Computed values

[PBEsol] Cu₂AsBr (P3m1): cell volume V (4 atoms) = 78.66 Å³, volume per atom = 19.66 Å³